DFT results

Compound; Method; Remark; Computed Tauc bandgap Eg [eV]; Index of refraction at 633 nm
amorphous AlSiBON (33.7 at.% Al, 5.1 at.% Si, 3.4 at.% B, 42.3 at.% O and 15.6 at.% N); r2SCAN with HSE06's shift; a learned potential made the glass; 5.060; 1.772